DFT-r2SCAN run on Mg3Zn7Al2 in R-3m, #166 finished: ωp = 5.88 eV, square root of the mean-square Fermi velocity = 9.47 ×10⁵ m/s, figure of merit ρ0λ = 14.4 ×10⁻¹⁶ Ω m², min. plasma freq. = 5.57 eV, plasma frequency along the direction where it is highest = 6.03 eV, ρλ along the most favorable axis = 14.1 ×10⁻¹⁶ Ω m²
r2SCAN+rVV10 run on La8SbP3Te4 in R-3m, #166 finished: ωp = 2.87 eV, square root of the mean-square Fermi velocity = 5.04 ×10⁵ m/s, figure of merit ρ0λ = 31.9 ×10⁻¹⁶ Ω m², min. plasma freq. = 2.34 eV, plasma frequency along the direction where it is highest = 3.10 eV, ρλ along the most favorable axis = 27.7 ×10⁻¹⁶ Ω m²
r2SCAN+U+rVV10 run on MoOI2 in C2/m finished: ωp = 2.70 eV, square root of the mean-square Fermi velocity = 7.92 ×10⁵ m/s, figure of merit ρ0λ = 54.1 ×10⁻¹⁶ Ω m², min. plasma freq. = 0.04 eV, plasma frequency along the direction where it is highest = 4.67 eV, ρλ along the most favorable axis = 18.1 ×10⁻¹⁶ Ω m²
r2SCAN+rVV10 run on Ba2NiRhBi4 in Amm2, #38 finished: ωp = 3.02 eV, square root of the mean-square Fermi velocity = 5.21 ×10⁵ m/s, figure of merit ρ0λ = 30.1 ×10⁻¹⁶ Ω m², min. plasma freq. = 2.26 eV, plasma frequency along the direction where it is highest = 3.86 eV, ρλ along the most favorable axis = 19.4 ×10⁻¹⁶ Ω m²
DFT-r2SCAN run on Ti2MoRh9 in P4/mmm finished: ωp = 5.23 eV, square root of the mean-square Fermi velocity = 5.15 ×10⁵ m/s, figure of merit ρ0λ = 9.75 ×10⁻¹⁶ Ω m², min. plasma freq. = 4.73 eV, plasma frequency along the direction where it is highest = 5.47 eV, ρλ along the most favorable axis = 8.74 ×10⁻¹⁶ Ω m²
DFT-r2SCAN run on PdCuAuAl in F-43m, #216 finished: ωp = 8.66 eV, square root of the mean-square Fermi velocity = 11.6 ×10⁵ m/s, figure of merit ρ0λ = 7.60 ×10⁻¹⁶ Ω m²
DFT-r2SCAN run on TiFe2Pt3 in Pmmm, #47 finished: ωp = 5.09 eV, square root of the mean-square Fermi velocity = 5.55 ×10⁵ m/s, figure of merit ρ0λ = 11.5 ×10⁻¹⁶ Ω m², min. plasma freq. = 3.65 eV, plasma frequency along the direction where it is highest = 5.78 eV, ρλ along the most favorable axis = 8.35 ×10⁻¹⁶ Ω m²
DFT-r2SCAN run on Fe5Co in P-1, #2 finished: ωp = 6.17 eV, square root of the mean-square Fermi velocity = 5.59 ×10⁵ m/s, figure of merit ρ0λ = 9.31 ×10⁻¹⁶ Ω m², min. plasma freq. = 5.97 eV, plasma frequency along the direction where it is highest = 6.36 eV, ρλ along the most favorable axis = 8.76 ×10⁻¹⁶ Ω m²
DFT-r2SCAN run on CaMgCo2Ge2 in P-3m1 finished: ωp = 3.31 eV, square root of the mean-square Fermi velocity = 3.85 ×10⁵ m/s, figure of merit ρ0λ = 19.8 ×10⁻¹⁶ Ω m², min. plasma freq. = 1.06 eV, plasma frequency along the direction where it is highest = 3.99 eV, ρλ along the most favorable axis = 13.9 ×10⁻¹⁶ Ω m²
DFT-r2SCAN run on LaIrInGa4 in P4/mmm, #123 finished: ωp = 4.55 eV, square root of the mean-square Fermi velocity = 7.28 ×10⁵ m/s, figure of merit ρ0λ = 18.2 ×10⁻¹⁶ Ω m², min. plasma freq. = 3.43 eV, plasma frequency along the direction where it is highest = 5.02 eV, ρλ along the most favorable axis = 14.8 ×10⁻¹⁶ Ω m²
DFT-r2SCAN run on TaMo3 in P2_1/m, #11 finished: ωp = 6.25 eV, square root of the mean-square Fermi velocity = 7.73 ×10⁵ m/s, figure of merit ρ0λ = 10.3 ×10⁻¹⁶ Ω m², min. plasma freq. = 5.95 eV, plasma frequency along the direction where it is highest = 6.40 eV, ρλ along the most favorable axis = 9.62 ×10⁻¹⁶ Ω m²
DFT-r2SCAN run on ZrAgZn14 in Amm2, #38 finished: ωp = 4.70 eV, square root of the mean-square Fermi velocity = 7.44 ×10⁵ m/s, figure of merit ρ0λ = 18.4 ×10⁻¹⁶ Ω m², min. plasma freq. = 4.22 eV, plasma frequency along the direction where it is highest = 5.21 eV, ρλ along the most favorable axis = 16.7 ×10⁻¹⁶ Ω m²
r2SCAN+rVV10 run on anti-Th3P4-type Gd4Sb3 finished: ωp = 0.78 eV, square root of the mean-square Fermi velocity = 2.07 ×10⁵ m/s, figure of merit ρ0λ = 185 ×10⁻¹⁶ Ω m², transport spin polarisation = 100 %
DFT-r2SCAN run on Ni4Pd5 in Immm, #71 finished: ωp = 5.54 eV, square root of the mean-square Fermi velocity = 3.98 ×10⁵ m/s, figure of merit ρ0λ = 9.00 ×10⁻¹⁶ Ω m², min. plasma freq. = 4.96 eV, plasma frequency along the direction where it is highest = 6.17 eV, ρλ along the most favorable axis = 6.74 ×10⁻¹⁶ Ω m²
DFT-r2SCAN run on Ir5Al in Cmmm, #65 finished: ωp = 4.50 eV, square root of the mean-square Fermi velocity = 3.70 ×10⁵ m/s, figure of merit ρ0λ = 9.85 ×10⁻¹⁶ Ω m², min. plasma freq. = 3.45 eV, plasma frequency along the direction where it is highest = 5.03 eV, ρλ along the most favorable axis = 8.07 ×10⁻¹⁶ Ω m²
DFT-r2SCAN run on BaAu2In in R-3m, #166 finished: ωp = 5.40 eV, square root of the mean-square Fermi velocity = 7.97 ×10⁵ m/s, figure of merit ρ0λ = 15.1 ×10⁻¹⁶ Ω m², min. plasma freq. = 2.53 eV, plasma frequency along the direction where it is highest = 6.37 eV, ρλ along the most favorable axis = 11.3 ×10⁻¹⁶ Ω m²
DFT-r2SCAN run on LiNi2P2 in I4/mmm finished: ωp = 4.51 eV, square root of the mean-square Fermi velocity = 4.53 ×10⁵ m/s, figure of merit ρ0λ = 11.3 ×10⁻¹⁶ Ω m², min. plasma freq. = 4.42 eV, plasma frequency along the direction where it is highest = 4.55 eV, ρλ along the most favorable axis = 11.0 ×10⁻¹⁶ Ω m²
DFT-r2SCAN run on Ti4NbAl3 in P4/mmm, #123 finished: ωp = 2.07 eV, square root of the mean-square Fermi velocity = 2.51 ×10⁵ m/s, figure of merit ρ0λ = 29.2 ×10⁻¹⁶ Ω m², min. plasma freq. = 1.45 eV, plasma frequency along the direction where it is highest = 2.32 eV, ρλ along the most favorable axis = 23.5 ×10⁻¹⁶ Ω m²
DFT-r2SCAN run on V6IrGa in Pm-3 finished: ωp = 2.99 eV, square root of the mean-square Fermi velocity = 2.21 ×10⁵ m/s, figure of merit ρ0λ = 13.8 ×10⁻¹⁶ Ω m²
r2SCAN+U run on CaMnRuO6 in P312, #149 finished: ωp = 0.73 eV, square root of the mean-square Fermi velocity = 0.70 ×10⁵ m/s, figure of merit ρ0λ = 69.5 ×10⁻¹⁶ Ω m², min. plasma freq. = 0.59 eV, plasma frequency along the direction where it is highest = 0.95 eV, ρλ along the most favorable axis = 43.9 ×10⁻¹⁶ Ω m²
DFT-r2SCAN run on Zr6NiSn2H10 in P-62c, #190 finished: ωp = 1.55 eV, square root of the mean-square Fermi velocity = 1.65 ×10⁵ m/s, figure of merit ρ0λ = 36.5 ×10⁻¹⁶ Ω m², min. plasma freq. = 1.51 eV, plasma frequency along the direction where it is highest = 1.63 eV, ρλ along the most favorable axis = 33.0 ×10⁻¹⁶ Ω m²
DFT-r2SCAN run on LaMnPt2 in R-3m finished: ωp = 3.41 eV, square root of the mean-square Fermi velocity = 5.20 ×10⁵ m/s, figure of merit ρ0λ = 23.4 ×10⁻¹⁶ Ω m², min. plasma freq. = 2.80 eV, plasma frequency along the direction where it is highest = 3.68 eV, ρλ along the most favorable axis = 20.2 ×10⁻¹⁶ Ω m²
DFT-r2SCAN run on CeRu2CP in Cmcm, #63 finished: ωp = 2.04 eV, square root of the mean-square Fermi velocity = 2.48 ×10⁵ m/s, figure of merit ρ0λ = 32.7 ×10⁻¹⁶ Ω m², min. plasma freq. = 1.59 eV, plasma frequency along the direction where it is highest = 2.45 eV, ρλ along the most favorable axis = 26.5 ×10⁻¹⁶ Ω m²
DFT-r2SCAN run on LaCrZr2N4 in Cmcm, #63 finished: ωp = 1.68 eV, square root of the mean-square Fermi velocity = 2.33 ×10⁵ m/s, figure of merit ρ0λ = 48.3 ×10⁻¹⁶ Ω m², min. plasma freq. = 0.88 eV, plasma frequency along the direction where it is highest = 2.43 eV, ρλ along the most favorable axis = 27.6 ×10⁻¹⁶ Ω m²